{"compound": "rhombohedral InAl₄P₅", "space_group": "R3m, rhombohedral", "method": "BLYP+D3(BJ)", "cell volume (hexagonal axes) [Å³]": 646.2, "number of formula units Z": 3}
{"compound": "monoclinic SrCa₂V₂O₈", "space_group": "C2/m, monoclinic", "method": "PET-OMat-S (machine-learned potential)", "volume of the unit cell [Å³]": 364.1, "number of atoms in the cell": 26}
{"compound": "MgO", "method": "DFT (r2SCAN)", "conventional cell volume (8 atoms) [Å³]": 74.32}
{"compound": "tetragonal CdSnS₂", "space_group": "P4/nmm, tetragonal", "method": "rev-vdW-DF2", "unit cell volume (8 atoms) [Å³]": 236.3}
{"compound": "Hf2SnO6", "space_group": "P21/c", "method": "r2SCAN+rVV10", "unit cell volume (Z = 2) [Å³]": 217.6}
{"compound": "tetragonal ScCoSi", "space_group": "P4/nmm, tetragonal", "method": "hybrid DFT (HSE06)", "conventional cell volume [Å³]": 89.98, "number of formula units Z": 2}
{"compound": "monoclinic InGa₃P₃As", "space_group": "Cm, monoclinic", "method": "DFT (PBEsol)", "cell volume [Å³]": 351.3, "number of formula units Z": 2}
{"compound": "rhombohedral KHS", "space_group": "R3m, rhombohedral", "method": "SevenNet-0 (machine-learned potential)", "unit cell volume (hexagonal axes, 9 atoms) [Å³]": 216.8}
{"compound": "KEuPSe4", "space_group": "P21/m", "method": "r2SCAN+D4", "unit-cell volume [Å³]": 404.0, "number of atoms in the cell": 14}
{"compound": "hexagonal Be₃N₂", "method": "DFT (r2SCAN)", "cell volume V [Å³]": 67.80, "number of atoms in the cell": 10}
{"compound": "pure-silica chabazite (SiO₂)", "space_group": "R3̄m, rhombohedral", "method": "DFT (r2SCAN)", "unit cell volume (hexagonal axes) [Å³]": 2376, "number of atoms in the cell": 108}
{"compound": "monoclinic TiS₂", "space_group": "P2₁/c, monoclinic", "method": "DFT (PBEsol)", "conventional cell volume (Z = 4) [Å³]": 206.0}
{"compound": "matlockite (PbFCl)", "method": "DFT (r2SCAN)", "cell volume V [Å³]": 122.3, "number of formula units Z": 2}
{"compound": "Pd2HfGa", "space_group": "Fm-3m", "method": "rev-vdW-DF2", "unit cell volume (16 atoms) [Å³]": 260.3}
{"compound": "monoclinic CaV₃O₈", "space_group": "C2/m, monoclinic", "method": "r2SCAN+U", "volume of the conventional unit cell (Z = 2) [Å³]": 319.2, "volume per atom [Å³]": 13.30}
{"compound": "trigonal GaAlP₂", "space_group": "P3m1, trigonal", "method": "PBEsol+D3(BJ)", "unit-cell volume [Å³]": 80.35, "number of formula units Z": 1}